When BaZrWN4 (P21/m, monoclinic) is calculated with r²SCAN, the cell volume is 238.9 Å³, the number of formula units Z is 2 and the volume per atom is 17.06 Å³.
We ran r2SCAN+rVV10 on Ho4In3 (R-3, rhombohedral) and found that its cell volume V (hexagonal axes, 42 atoms) is 1102 Å³ and its volume per atom is 26.23 Å³.